Computed values

Crystal & Symmetry & System & Functional & Remark & Result \\
\hline
InCoHf & P$\bar{6}$2m & - & r2SCAN meta-GGA & - & total spin mag. moment incl. SO coupling 0.29 μB per formula unit \\
Rh$_6$BaSi$_4$ & P$\bar{6}$m2 & - & r2SCAN meta-GGA & - & principal EFG component V$_{zz}$ at the Ba site 1.50 ×10²¹ V/m²; EFG asymmetry parameter η at the Ba site 0.00; Ba quadrupolar coupling constant C$_Q$ (absolute value) 8.53 MHz; highest-frequency Ba NQR line 4.27 MHz \\
In$_2$Sn$_3$Se$_6$ & P$\bar{3}$1m & - & DFT (PBEsol) & - & formation energy per atom -0.42 eV per atom \\
SnTi$_2$PbSrO$_8$ & Cm & - & HSE06 hybrid DFT & - & mean distance between the lead site and the 6 closest atoms 2.596 Å \\
PdCuAgF$_6$ & P4$_2$nm & - & HSE06 hybrid DFT & - & calculated minimum vertical gap between the valence and conduction bands 0.47 eV \\
glassy Si$_{76}$N$_{24}$ (ρ = 2.463 g/cm³) & - & - & r²SCAN+rVV10 & a learned potential made the glass & pressure in the simulation cell -1.0 GPa \\
In3AlO6 & R-3 & Co on In's site & r²SCAN with HSE06 band edges & further charges may be stable & E(+2/+1) - E$_{VBM}$ 0.63 eV; E$_{CBM}$ - E(+2/+1) 2.71 eV; E(+1/0) - E$_{VBM}$ 1.21 eV; E$_{CBM}$ - E(+1/0) 2.12 eV; E(0/-1) - E$_{VBM}$ 2.42 eV; E$_{CBM}$ - E(0/-1) 0.92 eV \\
Y2RuIr3Si4 & P-4m2 & Ge substituting for Si (site 2 of 3), 1 in 16 & rMS-RPBEl & doubtful: it includes the strain energy of another functional's geometry & substitution energy E$_{sub}$ 0.51 eV \\
SnMgGeCl$_6$ & P4$_2$nm & - & r²SCAN+rVV10 & - & V/N 26.1 Å^3/atom \\
MoCaBa$_2$O$_6$ & C2/m & - & HSE06+BSE & - & E$_B$ of the lowest-lying direct exciton 1.101 eV; energy of the lowest optically active exciton 3.104 eV \\
Sn$_2$Hf$_6$P & P$\bar{6}$2m & - & r2SCAN meta-GGA & - & interband ε$_2$ at 0.5 eV 46; interband ε$_2$ at 0.75 eV 36; interband ε$_2$ at 1 eV 35; interband ε$_2$ at 1.25 eV 32; interband ε$_2$ at 1.5 eV 30; interband ε$_2$ at 2 eV 23 \\
NiPb$_2$LiO$_6$ & P1 & - & HSE06 hybrid DFT & - & calculated minimum vertical gap between the valence and conduction bands 1.37 eV; calculated E$_{gap}$ with SO coupling 1.39 eV \\